Computed values

When MgIn2SnN4 (I-42m) is calculated with PBEsol, the energy of formation is -0.20 eV per atom.